| Formula | Symmetry | Functional | Formation energy per N atom by the RPA [eV] |
|---|---|---|---|
| ordered Na$_{0.5}$Li$_{2.5}$BN$_{2}$ | P$\bar{1}$ | derived from the RPA on formation and cohesion (on PBEsol's orbitals) | -2.50 |